Calculated properties

With DFT-r2SCAN, we obtain for orthorhombic TaNb₅Ru₆ (Cmmm) a formation energy of -0.3 eV/atom.

Calculations on the Hᵢ defect in tetragonal Hf₃GeO₈ (I4̄2m) (optimal growth conditions for forming the defect) with r2SCAN with HSE06 band edges (remark: further charges may be stable) yield a formation energy with Fermi level at valence band top (charge +1) of -1.69 eV and a formation energy with Fermi level at valence band top (charge -1) of 6.70 eV.

Calculations on CuAl₂(211) [I4/mcm] on a Ta₅Si₃(101) [I4/mcm] substrate with r2SCAN+rVV10 yield a work of separation of 3.34 J/m², a shortest distance across of 2.31 Å and a contact potential of 0.02 eV.

With DFT-HSE06, we obtain for Ag4ZnF7 (C2/m) a calculated gap of one spin of 2.82 eV.

With DFT-r2SCAN, we obtain for tetragonal Mg₄TiZn₅ (P4/mmm) a plasma frequency of 5.40 eV, a rms Fermi velocity of 7.10 ×10⁵ m/s, a resistivity times mean free path of 13.3 ×10⁻¹⁶ Ω m², a lowest plasma frequency of 4.90 eV, a highest plasma frequency of 5.63 eV and a resistivity times mean free path along best axis of 12.5 ×10⁻¹⁶ Ω m².

With DFT-r2SCAN, we obtain for monoclinic CaGeSi (C2/m) an interband ε2 (0.5 eV) of 0.17, an interband ε2 (0.75 eV) of 0.26, an interband ε2 (1 eV) of 1.4, an interband ε2 (1.25 eV) of 3.1, an interband ε2 (1.5 eV) of 3.9 and an interband ε2 (2 eV) of 9.3.

Calculations on monoclinic La₂MnC₂ (C2/m) with DFT-r2SCAN yield a plasma frequency of 1.54 eV, a rms Fermi velocity of 2.24 ×10⁵ m/s, a resistivity times mean free path of 50.9 ×10⁻¹⁶ Ω m², a lowest plasma frequency of 0.87 eV, a highest plasma frequency of 1.96 eV and a resistivity times mean free path along best axis of 32.5 ×10⁻¹⁶ Ω m².

Calculations on Lu15ScO24 (C2) with DFT-r2SCAN yield an electrons per atom (filled shells, Lu 5d) of 1.2, a band centre from the valence band top (filled shells, Lu 5d) of -2.64 eV, an electrons per atom (filled shells, Lu 4f) of 14, a band centre from the valence band top (filled shells, Lu 4f) of -1.63 eV, an electrons per atom (filled shells, Sc 3d) of 1.2 and a band centre from the valence band top (filled shells, Sc 3d) of -2.45 eV.